First-principles data

Calculations on Y2Ni4AlGe3 (P-4m2) with PET-OMat-S (machine-learned potential) yield a unit cell volume (Z = 1) of 160.2 Å³.

Calculations on IrCo3Si4 (R3) with DFT (PBEsol) yield a unit cell volume (hexagonal axes, Z = 3) of 271.5 Å³.

Calculations on NiCo4Te10 (C2/m) with DFT (r2SCAN) yield a unit cell volume (Z = 2) of 678.6 Å³.

With r2SCAN+rVV10, we obtain for KMnCrTe2 (I-4m2) a unit cell volume of 280.6 Å³ and a number of atoms in the cell of 10.

Calculations on TaGaP (P4/nmm) with WC yield a unit cell volume (6 atoms) of 94.50 Å³ and a volume per atom of 15.75 Å³.

Calculations on In2Ga2N3As (P3m1) with MACE-MPA-0 (machine-learned potential) yield a unit cell volume (Z = 1) of 132.4 Å³.

Calculations on NaCuCoTeSe (P3m1) with DFT (PBEsol) yield a unit cell volume of 304.5 Å³ and a number of formula units Z of 3.

Calculations on ZrMnSi (Pnma) with DFT (r2SCAN) yield a unit cell volume (12 atoms) of 194.8 Å³.

Calculations on Ta6SnSb (Pm-3) with PET-OMAD-S (machine-learned potential) yield a unit cell volume of 144.4 Å³ and a number of formula units Z of 1.

With HSEsol, we obtain for FrTlLu2Se4 (P2/m) a unit cell volume (8 atoms) of 234.2 Å³.

Calculations on La2Ru2GaSi (P4mm) with hybrid DFT (HSE06) yield a unit cell volume of 133.4 Å³, a number of formula units Z of 1 and a volume per atom of 22.23 Å³.

Calculations on Hg2Zn2TeSe3 (Fmm2) with PET-OMat-S (machine-learned potential) yield a unit cell volume of 911.5 Å³ and a number of formula units Z of 4.